First-principles data

r2SCAN with HSE06 band edges gives interstitial O in K2Ge(IO3)6 (R-3) a transition level below conduction band (+3/+2) of 3.91 eV, a transition level below conduction band (+2/+1) of 3.50 eV, a transition level above valence band (+1/0) of 1.56 eV and a transition level below conduction band (+1/0) of 2.97 eV.